Calculated properties

Task: estimate the HSE06 result for W3Co2Al3 (P-62m) ((11-20)-plane biaxial strain: -1.2%).
Answer: computed band gap 0.00 eV

Task: estimate the HSEsol result for Ti2PtSi2 (Immm).
Answer: computed band gap 0.00 eV

Task: estimate the r2SCAN result for Sr2Cr3As2O2 (I-4m2) ((001)-plane biaxial strain: -1%).
Answer: computed band gap 0.00 eV

Q: What does r2SCAN give for RbCd4Bi3 (P4/mmm)?
A: The computed band gap is 0.00 eV.

Task: estimate the HISS result for K4Ca2Cd2BiSb3 (Fmm2).
Answer: computed band gap 1.31 eV

Task: estimate the HSE06 result for Rb2(PF6)F2 (C2/m).
Answer: computed band gap 4.34 eV

Task: estimate the HSE06 result for CeYZn2As2O2 (P4mm).
Answer: computed band gap 1.58 eV

Q: What does OFR2 give for SrLaPd6Au4 (Immm)?
A: The computed band gap is 0.00 eV.